Computed values

Compound & Symmetry & System & Method & Remark & Result \\
\hline
CuMnFe$_{4}$O$_{8}$ & F$\bar{4}$3m & - & r2SCAN+U & - & energy above the ground-state hull 64 meV per atom; mass density 5.12 g/cm3 \\
I4/mmm Pa(110) on F-43m CdSe(111)A & - & - & r2SCAN+rVV10 with HSE06 band edges & this method failed a lab check: a barrier's change between two metals on one substrate & electron Schottky barrier 0.07 eV; hole Schottky barrier 1.32 eV \\
HfPd6Cd & P4/mmm & on the lattice of HfPd6In & r²SCAN & - & density of electronic states g(E) within roughly 0.2 eV on either side of the Fermi level 0.659 states/eV per atom \\
TaB$_{2}$(10$\bar{1}$1) (P6/mmm)/Ca$_{2}$Si(001) (Pnma) interface & - & - & r2SCAN+rVV10 & this method failed a lab check: work of separation & work of separation 1.82 J m-2 \\